Simulation summary

formula & symmetry & method & result \\
\hline
orthorhombic NF$_{8}$B & #57 & r²SCAN+rVV10 & unit cell volume 464.4 Å³; number of atoms in the cell 40 \\
orthorhombic Fe$_{3}$Mn$_{2}$B$_{4}$ & #71 & r2SCAN meta-GGA & unit cell volume 161.5 Å³; number of formula units Z 2; volume per atom 8.970 Å³ \\
wurtzite CuH & - & DFT (PBE) & unit cell volume 32.76 Å³; number of formula units Z 2; volume per atom 8.191 Å³ \\
orthorhombic CsSCN & #62 & optB86b-vdW & unit cell volume (Z = 4) 409.4 Å³; volume per atom 25.59 Å³ \\
tetragonal Y$_{2}$Sb & #129 & PET-MAD-S 1.6 (machine-learned potential) & unit cell volume (6 atoms) 171.0 Å³ \\
tetragonal Al$_{2}$CoRu & #123 & DFT (PBEsol) & unit cell volume 49.18 Å³; number of atoms in the cell 4; volume per atom 12.29 Å³ \\
trigonal InLiCs$_{2}$Cl$_{6}$ & #164 & HSE06 hybrid DFT & unit cell volume 301.5 Å³; number of formula units Z 1 \\
cubic W$_{3}$Ti & #225 & EAM (force field) & unit cell volume 261.3 Å³; number of atoms in the cell 16 \\
cubic Al & #220 & DFT (PBEsol) & unit cell volume (12 atoms) 208.4 Å³ \\
monoclinic VCu$_{16}$Bi$_{7}$O$_{32}$ & #5 & r²SCAN+U & unit cell volume (Z = 2) 1260 Å³; volume per atom 11.25 Å³ \\
hexagonal SbI$_{3}$ & #194 & r²SCAN+D4 & unit cell volume (Z = 2) 393.5 Å³; volume per atom 49.19 Å³ \\
spinel SnZn$_{2}$O$_{4}$ & - & MACE-MPA-0 (machine-learned potential) & unit cell volume 670.1 Å³; number of formula units Z 8 \\
hexagonal SnKSb & #186 & PET-MAD-S 1.6 (machine-learned potential) & unit cell volume 219.2 Å³; number of formula units Z 2 \\
monoclinic Zr$_{4}$CN$_{3}$ & #12 & DFT (PBEsol) & unit cell volume (Z = 2) 192.7 Å³ \\
rhombohedral TiCaO$_{3}$ & #160 & BLYP & unit cell volume (hexagonal axes, 15 atoms) 184.6 Å³; volume per atom 12.31 Å³ \\
RbAu3Si & R3m & SevenNet-0 (machine-learned potential) & unit cell volume (hexagonal axes) 367.9 Å³; number of atoms in the cell 15 \\
orthorhombic Y$_{2}$Ge$_{3}$ & #71 & PET-OMat-S (machine-learned potential) & unit cell volume 220.5 Å³; number of atoms in the cell 10 \\
V6NiBi2 & P-62m & r2SCAN meta-GGA & unit cell volume (Z = 1) 144.3 Å³ \\
rhombohedral GaIn$_{3}$AsSb$_{3}$ & #160 & DFT (PBEsol) & unit cell volume (hexagonal axes) 755.4 Å³; number of formula units Z 3 \\
orthorhombic MoVTi$_{2}$N$_{2}$ & #44 & r2SCAN meta-GGA & unit cell volume 142.6 Å³; number of formula units Z 2 \\
PbMgF4 & Pmn21 & PET-MAD-S 1.6 (machine-learned potential) & unit cell volume (Z = 2) 155.8 Å³; volume per atom 12.98 Å³ \\
CdO & P42/mnm & DFT-LDA & unit cell volume (Z = 4) 128.8 Å³ \\
Al5N2P3 & R3m & GAM & unit cell volume (hexagonal axes) 488.3 Å³; number of atoms in the cell 30 \\
BaGd2ZnO5 & Pnma & r²SCAN0 & unit cell volume 509.8 Å³; number of atoms in the cell 36 \\